| compound | symmetry | theory | cell volume [Å³] | number of atoms in the cell | volume per atom [Å³] |
|---|---|---|---|---|---|
| NdZnIn | P63/mmc | r²SCAN | 146.8 | 6 | 24.46 |